Compound	Symmetry	Method	Result
monoclinic ZnAl2SiO6	P21/c, No. 14	r2SCAN	net moment per formula unit 0.00 μB
Mg6HgIn	P-6m2	r2SCAN	total spin moment 0.00 μB per formula unit
trigonal Ga6ThTe8	P-3m1, No. 164	r²SCAN+D4	total magnetic moment 0.00 μB per formula unit
Ni13MnO14	P-1	r²SCAN+U	magnetic moment 3.00 μB per formula unit